Calculated properties

Q: What does r²SCAN give for orthorhombic Y<sub>3</sub>AlN [Cmcm, #63] (remark: metallic, and in good metals electrons carry most of the heat)?
A: The Pugh's ratio B/G is 1.46, the longitudinal speed of sound is 5.84 km s⁻¹, the transverse elastic wave velocity v<sub>t</sub> is 3.49 km s⁻¹, the mean sound speed is 3.87 km s⁻¹, the θ<sub>D</sub> is 410 K and the minimum lattice thermal conductivity κ<sub>min</sub> is 0.91 W m⁻¹ K⁻¹.

Task: estimate the r2SCAN + spin-orbit coupling result for hexagonal CoNi<sub>6</sub>Cu<sub>2</sub> [P-6m2, #187].
Answer: spin magnetization μ₀M 0.67 T